First-principles data

Formula; Symmetry; System; lab value; Theory; Remark; Result
ZnTiF6; R-3, No. 148; temperature: 300; -; Boltzmann equation in PET-OMat, on a structure that the potential relaxed and DFT didn't; -; "average phonon thermal conductivity at room temperature from Boltzmann transport with an ML potential 2.08 W m⁻¹ K⁻¹; lattice thermal conductivity along the most conductive direction at room temperature from the Boltzmann transport equation with a machine-learned potential 2.40 W m⁻¹ K⁻¹; Boltzmann-transport lattice thermal conductivity κl along the poorest-conducting direction at room temperature from a machine-learned force field 1.93 W m⁻¹ K⁻¹; anisotropy factor κ_lat(max)/κ_lat(min) at room temperature from the BTE with MLIP force constants 1.24; MLIP-BTE average κ_lat at room temperature with no isotope scattering 2.09 W m⁻¹ K⁻¹; mode-averaged relative phonon linewidth ⟨Γ/ω⟩ (MLFF + BTE, 300 K) 5.70 %"
Ga2SnV2O8; C2/m, No. 12; temperature: 300; -; Boltzmann equation in PET-OMat, on a structure that the potential relaxed and DFT didn't; -; "average phonon thermal conductivity at room temperature from Boltzmann transport with an ML potential 16.04 W m⁻¹ K⁻¹; lattice thermal conductivity along the most conductive direction at room temperature from the Boltzmann transport equation with a machine-learned potential 27.37 W m⁻¹ K⁻¹; Boltzmann-transport lattice thermal conductivity κl along the poorest-conducting direction at room temperature from a machine-learned force field 9.05 W m⁻¹ K⁻¹; anisotropy factor κ_lat(max)/κ_lat(min) at room temperature from the BTE with MLIP force constants 3.02; MLIP-BTE average κ_lat at room temperature with no isotope scattering 16.30 W m⁻¹ K⁻¹; mode-averaged relative phonon linewidth ⟨Γ/ω⟩ (MLFF + BTE, 300 K) 1.17 %"
RbCuGeSe3; P4cc; temperature: 300; -; Boltzmann equation in PET-MAD, on a structure that the potential relaxed and DFT didn't; -; "average phonon thermal conductivity at room temperature from Boltzmann transport with an ML potential 0.52 W m⁻¹ K⁻¹; lattice thermal conductivity along the most conductive direction at room temperature from the Boltzmann transport equation with a machine-learned potential 0.82 W m⁻¹ K⁻¹; Boltzmann-transport lattice thermal conductivity κl along the poorest-conducting direction at room temperature from a machine-learned force field 0.37 W m⁻¹ K⁻¹; anisotropy factor κ_lat(max)/κ_lat(min) at room temperature from the BTE with MLIP force constants 2.22; MLIP-BTE average κ_lat at room temperature with no isotope scattering 0.52 W m⁻¹ K⁻¹; mode-averaged relative phonon linewidth ⟨Γ/ω⟩ (MLFF + BTE, 300 K) 4.38 %"
MgAl2O4; Fd-3m, No. 227; temperature: 300; thermal conductivity = 14.6 W/(m K) (spinel, 298 K); Boltzmann equation in PET-MAD, on a structure that the potential relaxed and DFT didn't; -; "average phonon thermal conductivity at room temperature from Boltzmann transport with an ML potential 33.24 W m⁻¹ K⁻¹; lattice thermal conductivity along the most conductive direction at room temperature from the Boltzmann transport equation with a machine-learned potential 33.24 W m⁻¹ K⁻¹; Boltzmann-transport lattice thermal conductivity κl along the poorest-conducting direction at room temperature from a machine-learned force field 33.24 W m⁻¹ K⁻¹; anisotropy factor κ_lat(max)/κ_lat(min) at room temperature from the BTE with MLIP force constants 1.00; MLIP-BTE average κ_lat at room temperature with no isotope scattering 34.10 W m⁻¹ K⁻¹; mode-averaged relative phonon linewidth ⟨Γ/ω⟩ (MLFF + BTE, 300 K) 0.79 %"
Fe2SiO4; Fd-3m, No. 227; temperature: 300; Fe2SiO4 (fayalite, Pnma): thermal conductivity = 3.16 W/(m K) (293 K); Boltzmann equation in PET-OMat, on a structure that the potential relaxed and DFT didn't; -; "average phonon thermal conductivity at room temperature from Boltzmann transport with an ML potential 11.66 W m⁻¹ K⁻¹; lattice thermal conductivity along the most conductive direction at room temperature from the Boltzmann transport equation with a machine-learned potential 11.66 W m⁻¹ K⁻¹; Boltzmann-transport lattice thermal conductivity κl along the poorest-conducting direction at room temperature from a machine-learned force field 11.66 W m⁻¹ K⁻¹; anisotropy factor κ_lat(max)/κ_lat(min) at room temperature from the BTE with MLIP force constants 1.00; MLIP-BTE average κ_lat at room temperature with no isotope scattering 11.71 W m⁻¹ K⁻¹; mode-averaged relative phonon linewidth ⟨Γ/ω⟩ (MLFF + BTE, 300 K) 1.44 %"
KFe2SbO6; R-3, No. 148; temperature: 300; -; Boltzmann equation in PET-OMat, on a structure that the potential relaxed and DFT didn't; without scattering by spins; "average phonon thermal conductivity at room temperature from Boltzmann transport with an ML potential 3.88 W m⁻¹ K⁻¹; lattice thermal conductivity along the most conductive direction at room temperature from the Boltzmann transport equation with a machine-learned potential 5.36 W m⁻¹ K⁻¹; Boltzmann-transport lattice thermal conductivity κl along the poorest-conducting direction at room temperature from a machine-learned force field 0.90 W m⁻¹ K⁻¹; anisotropy factor κ_lat(max)/κ_lat(min) at room temperature from the BTE with MLIP force constants 5.95; MLIP-BTE average κ_lat at room temperature with no isotope scattering 3.89 W m⁻¹ K⁻¹; aa component of the lattice thermal conductivity tensor at room temperature (phonon Boltzmann equation, ML interatomic potential) 5.36 W m⁻¹ K⁻¹"
LiCuO2; C2/m, No. 12; temperature: 300; -; Boltzmann equation in PET-MAD, on a structure that the potential relaxed and DFT didn't; -; "average phonon thermal conductivity at room temperature from Boltzmann transport with an ML potential 13.27 W m⁻¹ K⁻¹; lattice thermal conductivity along the most conductive direction at room temperature from the Boltzmann transport equation with a machine-learned potential 29.68 W m⁻¹ K⁻¹; Boltzmann-transport lattice thermal conductivity κl along the poorest-conducting direction at room temperature from a machine-learned force field 4.15 W m⁻¹ K⁻¹; anisotropy factor κ_lat(max)/κ_lat(min) at room temperature from the BTE with MLIP force constants 7.15; MLIP-BTE average κ_lat at room temperature with no isotope scattering 13.40 W m⁻¹ K⁻¹; mode-averaged relative phonon linewidth ⟨Γ/ω⟩ (MLFF + BTE, 300 K) 4.12 %"
TlBaMg3V3O12; C2/c; temperature: 300; -; Boltzmann equation in PET-MAD, on a structure that the potential relaxed and DFT didn't; -; "average phonon thermal conductivity at room temperature from Boltzmann transport with an ML potential 1.37 W m⁻¹ K⁻¹; lattice thermal conductivity along the most conductive direction at room temperature from the Boltzmann transport equation with a machine-learned potential 1.68 W m⁻¹ K⁻¹; Boltzmann-transport lattice thermal conductivity κl along the poorest-conducting direction at room temperature from a machine-learned force field 1.10 W m⁻¹ K⁻¹; anisotropy factor κ_lat(max)/κ_lat(min) at room temperature from the BTE with MLIP force constants 1.53; MLIP-BTE average κ_lat at room temperature with no isotope scattering 1.38 W m⁻¹ K⁻¹; mode-averaged relative phonon linewidth ⟨Γ/ω⟩ (MLFF + BTE, 300 K) 3.32 %"
SnO2; Pbcn; temperature: 300; SnO2 (P42/mnm): thermal conductivity = 30.3 W/(m K) (ceramic, 311 K, 98% SnO2, bulk density 6.62 g/cm3); Boltzmann equation in PET-MAD, on a structure that the potential relaxed and DFT didn't; -; "average phonon thermal conductivity at room temperature from Boltzmann transport with an ML potential 27.86 W m⁻¹ K⁻¹; lattice thermal conductivity along the most conductive direction at room temperature from the Boltzmann transport equation with a machine-learned potential 31.15 W m⁻¹ K⁻¹; Boltzmann-transport lattice thermal conductivity κl along the poorest-conducting direction at room temperature from a machine-learned force field 25.23 W m⁻¹ K⁻¹; anisotropy factor κ_lat(max)/κ_lat(min) at room temperature from the BTE with MLIP force constants 1.23; MLIP-BTE average κ_lat at room temperature with no isotope scattering 28.97 W m⁻¹ K⁻¹; mode-averaged relative phonon linewidth ⟨Γ/ω⟩ (MLFF + BTE, 300 K) 0.68 %"
LiBaF3; Pm-3m, No. 221; temperature: 300; -; Boltzmann equation in PET-MAD, on a structure that the potential relaxed and DFT didn't; -; "average phonon thermal conductivity at room temperature from Boltzmann transport with an ML potential 3.74 W m⁻¹ K⁻¹; lattice thermal conductivity along the most conductive direction at room temperature from the Boltzmann transport equation with a machine-learned potential 3.74 W m⁻¹ K⁻¹; Boltzmann-transport lattice thermal conductivity κl along the poorest-conducting direction at room temperature from a machine-learned force field 3.74 W m⁻¹ K⁻¹; anisotropy factor κ_lat(max)/κ_lat(min) at room temperature from the BTE with MLIP force constants 1.00; MLIP-BTE average κ_lat at room temperature with no isotope scattering 3.76 W m⁻¹ K⁻¹; mode-averaged relative phonon linewidth ⟨Γ/ω⟩ (MLFF + BTE, 300 K) 3.80 %"